Calculations on CuF6Pd2 (space group Pbcn) with DFT-r2SCAN yield a site magnetic moment (max.) of 1.35 Bohr magnetons, a saturation magnetisation μ_0M_s of 0.00 T and an energy gain of the FM state over the most stable alternative spin configuration of -70 meV per magnetic atom.
With r²SCAN with spin–orbit coupling, we obtain for cubic vacancy-ordered double perovskite I6Rb2Sn (remark: The undoped crystal's own electrons and holes change the coefficient by 10 μV/K or more up to 10¹⁹ per cm³ at 300 K, up to 10²⁰ at 600 K and up to 10²⁰ at 900 K, and the second set's often at heavier doping and lower temperature too. Those values, of which some even have their sign reversed, hang on the gap, and on giving electrons and holes the same relaxation time. r2SCAN usually makes a gap too narrow. HSE06 gives these bands a gap of 0.56 eV) a S (undoped, 300 K) of -132 uV/K, a S (undoped, 600 K) of -83 uV/K and a S (undoped, 900 K) of -73 uV/K.
With r²SCAN+rVV10 with HSE06 band edges, we obtain for substitutional promethium on the indium site in InScTe3 (space group Cmc21) (growth conditions giving the lowest defect formation energy) a formation energy for E_F in the middle of the band gap of 1.09 eV.
Calculations on B2O7Sb2Sr (space group R32) with DFT-r2SCAN yield an elastic shear modulus of 35 GPa and a Young's modulus E of 93 GPa.
Calculations on C4Co4Lu3Y (space group I-42m) with DFT-r2SCAN yield a cell volume per atom of 14.4 A^3/atom.
Calculations on Ba3O7Ta2 (space group I4/mmm) with DFT-r2SCAN (remark: metallic, and in good metals electrons carry most of the heat) yield a Pugh's ratio B/G of 2.08, a longitudinal acoustic velocity of 5.45 km s⁻¹, a shear sound velocity of 2.95 km s⁻¹, an average acoustic velocity of 3.29 km s⁻¹, a T_D of 397 K and a minimum lattice thermal conductivity of 1.0 W m-1 K-1.
Calculations on PtY2Zn5 (space group Cmcm) with DFT-r2SCAN yield a density of states at the Fermi level of 0.39 per eV per atom.
Calculations on Li2PbS3SeSi (space group Cm) with DFT-r2SCAN yield an energy above the ground-state hull of 24 meV atom⁻¹, a cohesive energy of 3.80 eV atom⁻¹, a density of 4.16 g cm⁻³ and a heat of formation with spin-orbit effects included of -1.017 eV atom⁻¹.
Calculations on BaIn2MgRh (space group P4/mmm) with DFT-r2SCAN yield a minimum magnesium–rhodium bond distance d_min of 2.54 Å, a minimum rhodium–indium bond distance d_min of 2.59 Å and a minimum barium–indium bond distance d_min of 3.63 Å.
With GFN1-xTB (tight binding), we obtain for C4NTi5 (space group Immm) (+1.5% isotropic strain within the (010) plane) a total energy per atom referenced to zero strain of 6.521 meV atom⁻¹ and a mean in-plane stress σ_∥ (positive = tensile) of 6.634 GPa.
With DFT-PBEsol, we obtain for Ag2CdGeSeTe3 (space group Cm) (uniaxial strain ∥ [100]: +2%, transverse dimensions constant) (remark: without LO-TO splitting) an ω_max(Γ) of 227 cm^-1.
Calculations on ordered FeGe0.2Si0.8 (space group P-3m1) with PBEsol+DMFT at 600 K with a fixed double counting yield a DMFT magnetic-ion character of the band-edge states (lesser of the two edge values, 0 if there is no gap or a broad band defines it) of 0.00 %.
With DFT-r2SCAN, we obtain for GaPt4Sc2Si (space group Amm2) a mean atoms-in-molecules (AIM) charge on Sc of 1.71 e, a mean atoms-in-molecules (AIM) charge on Pt of -1.19 e, a mean atoms-in-molecules (AIM) charge on Ga of 0.47 e and a mean atoms-in-molecules (AIM) charge on Si of 0.87 e.
With DFT-HSE06, we obtain for Ba3SSeTe (space group P2/c) ((2+2) SL) a density of 4.808 g cm⁻³, a mean NN distance of 3.270 Å, a unit-cell edge length a of 11.60 Å, a lattice parameter b of 9.464 Å, a cell length c of 8.188 Å and an interaxial angle β in the conventional cell of 90.16 degrees.
Calculations on double perovskite CrO6SbSr2 (space group I4/m) with r²SCAN+U yield a hydrostatic pressure coefficient of the energy gap of 20.7 meV/GPa, a calculated ∂E_g/∂(ln V) of -3.54 eV, a calculated hydrostatic deformation potential of the lowest direct gap (dE/d ln V) of -3.56 eV, a log-log slope of magnetic moment versus volume of 0.14 and a K of 171 GPa.
Calculations on inverse Heusler CoFe2Si (space group F-43m) with PBEsol+SOC yield an average DOS within approximately ±0.2 eV of the Fermi level of 0.437 states/eV per atom, a highest spin moment of any atom of 2.596 Bohr magnetons and a maximum on-site orbital magnetic moment (absolute value) of 0.048 Bohr magnetons.
With r²SCAN+U, we obtain for Mg2O8Ta2V (space group C2/c) a √⟨u_a²⟩ of Mg at 298 K of 0.087 Å, an rms vibrational amplitude of Mg in the b direction at 298 K of 0.071 Å, a square root of the c-axis mean-square displacement (MSD) of Mg at 298 K of 0.070 Å, a √⟨u_a²⟩ of Ta at 298 K of 0.061 Å, an rms vibrational amplitude of Ta in the b direction at 298 K of 0.061 Å and a square root of the c-axis mean-square displacement (MSD) of Ta at 298 K of 0.058 Å.
With r²SCAN with HSE06 band edges, we obtain for hydrogen in an interstitial position in IrSbTe (space group P213) (growth conditions giving the lowest defect formation energy) a formation energy for E_F in the middle of the band gap of 1.15 eV.
With DFT-r2SCAN, we obtain for Sr2CdO3 (space group Immm) (on the lattice of Ca2CdO3) a softest optical mode frequency at q = 0 (negative if unstable) of 124.8 cm^-1, a mean electronic dielectric constant ε_∞ of 4.074 and a static refractive index n(0) averaged over directions of 2.018.
Calculations on Bi2O6Sr (space group P63/mcm) with DFT-r2SCAN yield a K_0 of 84 GPa.
Calculations on the (001) surface of Y2CrO6 (space group C2/c) (ending in YO over O, from the bulk band edges) with DFT-r2SCAN yield a surface ionization potential (IP) of 6.18 eV.
Calculations on B2Ta3 (space group P4/mbm) (ε_[100] = +1.5%, uniaxial) with DFT-PBEsol yield an average DOS within approximately ±0.2 eV of the Fermi level of 0.274 states/eV per atom, a total energy per atom referenced to zero strain of 3.970 meV atom⁻¹ and a uniaxial stress (+ tensile, − compressive) of 7.173 GPa.
With DFT-r2SCAN, we obtain for Sn on Hf's site next to a vacancy of Hf in monoclinic HfO2 (space group P21/c) (remark: Sn_Hf–v_Hf(-4) may not be converged; Sn_Hf–v_Hf can rearrange into a lower defect) a minimum energy found with respect to the nearest pair for charge -4 and defect–defect distance 4.54 Å of 0.09 eV.
Calculations on N3Sr2V (space group C2/c) with GW (G₀W₀@r²SCAN) yield a Z factor at the valence band edge of 0.74 and a Z_CBM of 0.74.
With r²SCAN+rVV10, we obtain for ordered In0.25Ga0.75Se (space group P63mc) (at T = 600 K) a median phonon group velocity (heat-carrying modes, minimum-κ direction) of 1.3 km s⁻¹ and a median heat-carrier lifetime in the least thermally conductive direction of 36 ps.
Calculations on Ag2AlSr (space group P63/mmc) with DFT-r2SCAN yield a reflectivity at 450 nm of 62 %, a reflectivity at 550 nm of 59 %, a reflectivity at 633 nm of 58 % and a reflectivity at 650 nm of 59 %.
With a learned potential, on slabs that it relaxed and DFT didn't, we obtain for CdCl3Rb (space group Pnma) a weighted surface energy ⟨γ⟩ from the Wulff construction (slabs optimised with an ML potential, not with DFT) of 0.26 J/m2, an area fraction of the dominant facet family in the Wulff shape (MLIP-relaxed slabs, no DFT relaxation) of 24 %, an equilibrium crystal shape (ECS) flatness (slabs relaxed by ML potential, not DFT) of 1.03, an elongation of the Wulff construction from slabs optimized with a machine learning interatomic potential but not with DFT of 1.281 and a sphericity of the equilibrium crystal shape from slabs relaxed with a machine-learning potential rather than DFT of 0.92.
Calculations on tetragonal InGaSb2(100) [zincblende (110)]/cubic Si(110) with r²SCAN+rVV10 yield an ideal work of separation of 1.59 J/m2, a closest atomic contact across the interface of 2.39 Å and an interface dipole barrier of -0.603 eV.
With r²SCAN+rVV10 shifted to the HSE06 gap, we obtain for C20H14N4O4 (space group P-1) an index of refraction at 25° to the a-axis for a wavelength of 589 nm of 1.60, a principal refractive index at 589 nm (axis inclined 50° to c) of 1.98 and a real part of the refractive index at 589 nm with the electric field 40° off the b axis of 3.47.
With MACE-MPA-0 (machine-learned potential), we obtain for Ag5Al7 (space group Amm2) a shear modulus (VRH average) of 22.57 GPa, an E_VRH of 61.89 GPa, a Poisson's ratio (Hill) of 0.371, a longitudinal wave velocity of the polycrystalline aggregate of 4.278 km s⁻¹, an aggregate shear-wave velocity V_S of 1.937 km s⁻¹ and a θ_D from elastic constants of 254.1 K.
Calculations on a germanium-on-phosphorus antisite in chalcopyrite GeMgP2 with r²SCAN with HSE06 band edges yield an emission FWHM at room temperature for electron capture in charge state 0 of 0.28 eV.
Calculations on the XPS Si 2p signal of ordered TiGe1.5Si0.5 (space group Pmma) (reference: silicon, in space group 227) with DFT-r2SCAN yield a Fermi-referenced E_B of 99.31 eV, a core-level shift of 0.52 eV, an initial-state core-level shift of 0.99 eV and a final-state relaxation component of ΔBE of -0.47 eV.